DFT results

Compound  Symmetry  System  Theory  Remark  Result
ZrPdAs  Pmmn  (102) surface  RPBE  -  adsorption energy of atomic nitrogen at the GGA-RPBE level -1.35 eV
AgTaF<sub>6</sub> (001)/TaON (100)  -  -  r2SCAN+rVV10 with HSE06 band edges  -  barrier height for holes going from the film to the substrate -1.32 eV; barrier height for electrons going from the substrate to the film 0.80 eV
Cu<sub>2</sub>O<sub>3</sub>  Ia-3, no. 206  -  DFT-r2SCAN  may be too low, without LO-TO splitting  maximum phonon frequency 634 cm-1
MgGaAlO<sub>4</sub>  Imma, no. 74  -  DFT-r2SCAN  -  electric field gradient V<sub>zz</sub> at Mg 0.85 ×10²¹ V/m²; Mg-site field-gradient asymmetry parameter 0.32; magnitude of C<sub>Q</sub>(Mg) 4.09 MHz; frequency of the uppermost Mg NQR line 1.20 MHz; electric field gradient V<sub>zz</sub> at Ga 1.88 ×10²¹ V/m²; Ga-site field-gradient asymmetry parameter 0.43